Simulation summary

According to r2SCAN meta-GGA, hexagonal V4AuGeN2 (P-6m2) has a calculated energy gap including spin-orbit interaction of 0.00 eV.